Computed values

At the r2SCAN+D3(BJ) level, TiNbS (P4/nmm) shows a unit cell volume of 98.06 Å³ and a number of atoms in the cell of 6. According to BEEF-vdW, niobium trialuminide (R-3m, No. 166) has a unit cell volume (hexagonal axes) of 190.9 Å³ and a number of atoms in the cell of 12. According to PBEsol, SrMgHfTiO6 (F-43m) has a cell volume V of 494.4 Å³ and a number of formula units Z of 4. At the r2SCAN level, DyPd8P2 (C2/m, No. 12) shows a conventional cell volume of 349.1 Å³ and a number of formula units Z of 2. According to LDA, CaLa2O2 (I4/mmm, No. 139) has a cell volume of 291.4 Å³ and a number of formula units Z of 2. According to r2SCAN, U2ReOs (Pmm2, No. 25) has a volume of the unit cell (4 atoms) of 72.56 Å³. According to optB88-vdW, ScCu2Au2Sn (Imm2, No. 44) has a volume of the unit cell of 214.0 Å³ and a number of formula units Z of 2. According to LDA, KHBrI (P1, No. 1) has a unit cell volume of 134.3 Å³ and a number of atoms in the cell of 4. At the r2SCAN level, Hg2SnSiP4 (I-4) shows a unit cell volume of 371.0 Å³ and a number of formula units Z of 2. According to PBEsol, potassium diiodoaurate (C2/m, No. 12) has a cell volume of 323.3 Å³ and a number of atoms in the cell of 8. At the r2SCAN level, L12 FePd3 (Pm-3m) shows a conventional cell volume (4 atoms) of 57.52 Å³. According to optB88-vdW, Ra2LaAsO6 (Fm-3m) has a unit cell volume (Z = 4) of 622.7 Å³. According to r2SCAN+rVV10, spinel Lu2CdSe4 has a volume of the conventional unit cell (Z = 8) of 1521 Å³ and a volume per atom of 27.16 Å³. At the HSE06 level, SrCaSn2O6 (Pmc21, No. 26) shows a cell volume (20 atoms) of 255.6 Å³. At the r2SCAN level, Pt3AgZn2 (P4/mmm, No. 123) shows a conventional cell volume of 88.98 Å³ and a number of formula units Z of 1. At the r2SCAN level, Na3WO4I (P63mc) shows a volume of the unit cell (18 atoms) of 391.7 Å³. According to PBE, Si3CGe2 (P3m1) has a volume of the unit cell of 107.8 Å³ and a number of atoms in the cell of 6. At the PBEsol level, Ta2Mo2CN (I-4m2) shows a unit cell volume of 150.7 Å³ and a number of atoms in the cell of 12. According to MS1, HfTiZnGa (I-4m2, No. 119) has a unit cell volume of 132.0 Å³ and a number of atoms in the cell of 8. At the r2SCAN level, Sr4PdPt3 (Pmm2, No. 25) shows a volume of the conventional unit cell (Z = 1) of 212.4 Å³. At the PBE+D3(BJ) level, Al2SeS (P-6m2, No. 187) shows a cell volume V of 184.0 Å³ and a number of formula units Z of 2. According to MACE-MPA-0 (machine-learned potential), HfZr2B6 (P6/mmm, No. 191) has a unit cell volume (9 atoms) of 92.60 Å³. According to r2SCAN+rVV10, Na3PrAc2Te6 (C2/m, No. 12) has a unit cell volume of 847.9 Å³ and a number of formula units Z of 2. At the r2SCAN+rVV10 level, LaPCl (C2/m, No. 12) shows a cell volume V (12 atoms) of 318.4 Å³ and a volume per atom of 26.53 Å³. At the vdW-DF-cx level, Tl4(OH)Cl3 (R3m, No. 160) shows a unit cell volume (hexagonal axes) of 750.1 Å³, a number of atoms in the cell of 27 and a volume per atom of 27.78 Å³. According to PBEsol, Pd2Ge3 (P63/mmc, No. 194) has a unit-cell volume (Z = 2) of 173.3 Å³. At the SevenNet-0 (machine-learned potential) level, Sr2TiSnO6 (I4/m, No. 87) shows a volume of the conventional unit cell (Z = 2) of 259.6 Å³. According to PBEsol, In5As2Sb3 (Imm2, No. 44) has a volume of the conventional unit cell of 638.7 Å³, a number of atoms in the cell of 20 and a volume per atom of 31.93 Å³. At the r2SCAN level, RuPtNi2Si4 (Pm, No. 6) shows a conventional cell volume (Z = 1) of 105.4 Å³. At the PBEsol level, GeCoSi (Pnma) shows a unit cell volume (12 atoms) of 159.8 Å³. According to HSE06, Mg3N2 (P-3m1) has a unit cell volume of 56.90 Å³, a number of atoms in the cell of 5 and a volume per atom of 11.38 Å³. At the r2SCAN level, Sc3PtGa2AlGe2 (Amm2, No. 38) shows a cell volume of 313.9 Å³, a number of atoms in the cell of 18 and a volume per atom of 17.44 Å³.